First-principles data

- ordered Ga$_{0.125}$Al$_{0.875}$N (Cm), Mg-on-Al substitution, crystallographic site 2a located at 0.09, 0, 0.67: r²SCAN with HSE06 band edges (remark: further charges may be stable) number of unpaired electrons (q = 0) 1, number of unpaired electrons (q = -1) 0.00
- CsSb(PO4)2 (P-3), Cs vacancy: r²SCAN with HSE06 band edges (remark: further charges may be stable) number of unpaired electrons (q = 0) 1, number of unpaired electrons (q = -1) 0.00
- MgTi2O2(PO4)2 (P21/c), Cl on O's site, site 4e at 0.23 0.16 1.0: r²SCAN with HSE06 band edges (remark: further charges may be stable) number of unpaired electrons (q = +1) 0.00, number of unpaired electrons (q = 0) 1
- Hf3ZrO8 (P-1), interstitial Hf: r²SCAN with HSE06 band edges number of unpaired electrons (q = +4) 0.00, number of unpaired electrons (q = +3) 1, number of unpaired electrons (q = +2) 0.00, number of unpaired electrons (q = +1) 1, number of unpaired electrons (q = 0) 0.00, number of unpaired electrons (q = -1) 1
- CoBO$_3$ (R$\bar{3}$c), vacancy on the B sublattice: r²SCAN with HSE06 band edges number of unpaired electrons (q = 0) 3, number of unpaired electrons (q = -1) 2, number of unpaired electrons (q = -2) 1
- 2H delafossite copper aluminum oxide, interstitial H atom: r²SCAN with HSE06 band edges number of unpaired electrons (q = +1) 0.00, number of unpaired electrons (q = 0) 1, number of unpaired electrons (q = -1) 0.00
- BaSiN$_2$ (Cmce), La-on-Ba substitution: r²SCAN with HSE06 band edges (remark: further charges may be stable) number of unpaired electrons (q = +1) 0.00, number of unpaired electrons (q = 0) 1
- Mg2Pt3O8 (C2/m), Cl on O's site, site 4i at 0.4 0 0.63: r²SCAN with HSE06 band edges (remark: further charges may be stable) number of unpaired electrons (q = +1) 0.00, number of unpaired electrons (q = 0) 1
- X2-LSO, Zr-on-Lu substitution, 8f site, fractional coordinates 0.14, 0.12, 0.84: r²SCAN with HSE06 band edges number of unpaired electrons (q = +1) 0.00, number of unpaired electrons (q = 0) 1, number of unpaired electrons (q = -1) 2
- NbOF$_3$ (niobium oxytrifluoride) (Cmcm), Ti-on-Nb substitution: r²SCAN+rVV10 with HSE06 band edges (remark: further charges may be stable) number of unpaired electrons (q = 0) 1, number of unpaired electrons (q = -1) 0.00
- Ba4MgSi2N6 (Fddd), K on Ba's site, site 16g at 0.12 0.12 0.47: r²SCAN with HSE06 band edges (remark: further charges may be stable) number of unpaired electrons (q = 0) 1, number of unpaired electrons (q = -1) 0.00
- Bi$_6$MgO$_8$(SO$_4$)$_2$ (C2), Mg-on-Bi antisite defect, direct coordinates 0.02 0 0.69, Wyckoff symbol 4c: r²SCAN with HSE06 band edges (remark: further charges may be stable) number of unpaired electrons (q = 0) 1, number of unpaired electrons (q = -1) 0.00
- BaCu$_3$InS$_4$ (Ama2), vacancy on the In sublattice: r²SCAN with HSE06 band edges number of unpaired electrons (q = -2) 1, number of unpaired electrons (q = -3) 0.00
- AgCd2AlO4 (I-42m), Ag vacancy: r²SCAN with HSE06 band edges (remark: further charges may be stable) number of unpaired electrons (q = 0) 1, number of unpaired electrons (q = -1) 0.00
- BaYCuSe3 (Cmcm), Co on Cu's site: r²SCAN+rVV10 with HSE06 band edges (remark: further charges may be stable) number of unpaired electrons (q = +1) 3, number of unpaired electrons (q = 0) 2
- Al$_3$O$_3$N (R$\bar{3}$m), C-on-O substitution: r²SCAN with HSE06 band edges (remark: further charges may be stable) number of unpaired electrons (q = -2) 0.00